At the r2SCAN level, Si1 W2 in Fddd, orthorhombic shows an average W Bader charge of 0.33 e and an average Si Bader charge of -0.67 e.
At the r2SCAN level, Li4 S8 Sb1 Y3 in R-3m, rhombohedral shows an average Li Bader charge of 0.91 e, an average Y Bader charge of 2.02 e, an average Sb Bader charge of 1.32 e and an average S Bader charge of -1.38 e.
According to r2SCAN, Au1 Bi8 Ni3 in R-3, rhombohedral has an average Ni Bader charge of -0.25 e, an average Au Bader charge of -0.66 e and an average Bi Bader charge of 0.18 e.
At the r2SCAN+rVV10 level, Ag3 Br9 Os1 in Cc, monoclinic shows an average Ag Bader charge of 0.59 e, an average Os Bader charge of 1.16 e and an average Br Bader charge of -0.32 e.